CuAgIrBr6 (R3) | PBEsol+DMFT | electronic heat capacity coefficient γ 28.440 mJ/(mol K²)